First-principles data

## spinel CoRh2O4
hybrid DFT (HSE06) results
computed minimum vertical gap between the valence and conduction bands: 2.74 eV
computed energy gap including spin-orbit interaction: 2.72 eV
density: 7.12 g cm⁻³
signed distance to the hull of all other phases (positive above): -93 meV/atom

## orthorhombic KrF2 (P212121)
hybrid DFT (HSE06) results
computed Eg: 5.2 eV